Simulation summary

Within r2SCAN, Co3Mn5B32 (P2/m) is found to have a conventional cell volume of 288.4 Å³, a number of formula units Z of 1 and a volume per atom of 7.210 Å³.

Within r2SCAN, FeCaF6 (R-3) (remark: doubtful: two programs disagree under PBEsol) is found to have a conventional cell volume (hexagonal axes, 24 atoms) of 337.0 Å³.

Li2Rh (P-3m1) was studied in PBE, where its conventional cell volume (Z = 2) equals 83.04 Å³.

Al6Fe5 (I4/mmm) was studied in r2SCAN+rVV10, where its conventional cell volume equals 268.8 Å³ and its number of formula units Z equals 2.

Zr2ScLiO6 (R3) was studied in r2SCAN, where its conventional cell volume (hexagonal axes) equals 359.5 Å³ and its number of formula units Z equals 3.

Pt2Mo2Ti3Ta (I4mm) was studied in HSEsol, where its conventional cell volume equals 247.0 Å³ and its number of atoms in the cell equals 16.

Ga9Ru5Sm2 (I4/mmm) was studied in r2SCAN, where its conventional cell volume (Z = 2) equals 513.0 Å³.

Within PET-MAD-S 1.6 (machine-learned potential), CsCl-type YCd is found to have a conventional cell volume of 52.21 Å³ and a number of formula units Z of 1.

GeBiF5 (C2/c) was studied in PBEsol, where its conventional cell volume (Z = 4) equals 543.0 Å³.

Sc2InGaSe6 (R3) was studied in MACE-MPA-0 (machine-learned potential), where its conventional cell volume (hexagonal axes) equals 732.3 Å³ and its number of atoms in the cell equals 30.

Cs2O (P-3m1) was studied in HSE06+D3, where its conventional cell volume equals 93.21 Å³ and its number of atoms in the cell equals 3.

Within LDA, PbGe (F-43m) is found to have a conventional cell volume (8 atoms) of 245.1 Å³.

B2NAs (Cmm2) was studied in GFN1-xTB (tight binding), where its conventional cell volume (8 atoms) equals 106.6 Å³ and its volume per atom equals 13.33 Å³.

SnTi3 (Pmmn) was studied in PET-OMat-S (machine-learned potential), where its conventional cell volume (8 atoms) equals 144.5 Å³.

Rh2PrGe2 (I4/mmm) was studied in r2SCAN, where its conventional cell volume equals 182.8 Å³ and its number of formula units Z equals 2.

SrCuAu (P63/mmc) was studied in r2SCAN, where its conventional cell volume equals 142.3 Å³ and its number of formula units Z equals 2.

Within PET-OMat-S (machine-learned potential), Pb4CaTe2Se3 (Cm) is found to have a conventional cell volume of 632.6 Å³ and a number of formula units Z of 2.

pyrite-type CoTe2 was studied in PBEsol, where its conventional cell volume equals 241.8 Å³, its number of atoms in the cell equals 12 and its volume per atom equals 20.15 Å³.

VSnGe2 (Pmc21) was studied in HISS, where its conventional cell volume (8 atoms) equals 158.9 Å³ and its volume per atom equals 19.86 Å³.

Within r2SCAN, CuPtCa3 (Pmmn) is found to have a conventional cell volume (Z = 2) of 257.2 Å³ and a volume per atom of 25.72 Å³.

Within r2SCAN, Be13ZnS15 (P3m1) is found to have a conventional cell volume of 431.2 Å³ and a number of formula units Z of 1.

MnCd6O8 (Fm-3m) was studied in r2SCAN, where its conventional cell volume (Z = 4) equals 793.8 Å³.

Within SevenNet-0 (machine-learned potential), BaSrTi2O6 (Pmm2) is found to have a conventional cell volume (10 atoms) of 129.6 Å³ and a volume per atom of 12.96 Å³.

Tl2SBr6 (Fm-3m) was studied in PBEsol, where its conventional cell volume equals 1022 Å³, its number of atoms in the cell equals 36 and its volume per atom equals 28.40 Å³.

CaCu2O4 (I41/a) was studied in PBEsol, where its conventional cell volume (28 atoms) equals 303.4 Å³.

Within PBEsol, W3NbC3 (Cm) is found to have a conventional cell volume of 158.2 Å³, a number of atoms in the cell of 14 and a volume per atom of 11.30 Å³.

Ni2CuZn3 (P4/mmm) was studied in PBEsol, where its conventional cell volume equals 70.85 Å³, its number of atoms in the cell equals 6 and its volume per atom equals 11.81 Å³.

Within PET-OMAD-S (machine-learned potential), Ga2LiNaSe4 (C2221) is found to have a conventional cell volume of 814.2 Å³, a number of atoms in the cell of 32 and a volume per atom of 25.44 Å³.

Ni4Hf (I4/m) was studied in r2SCAN-L, where its conventional cell volume (10 atoms) equals 124.8 Å³.

Al2YScO6 (P4/mmm) was studied in LDA, where its conventional cell volume equals 94.60 Å³ and its number of formula units Z equals 1.

Within r2SCAN, Ti2Ta5Ge2C6 (P-3m1) is found to have a conventional cell volume of 181.3 Å³ and a number of atoms in the cell of 15.

Bi2ZnLa6 (P-62m) was studied in r2SCAN+rVV10, where its conventional cell volume (Z = 1) equals 301.9 Å³.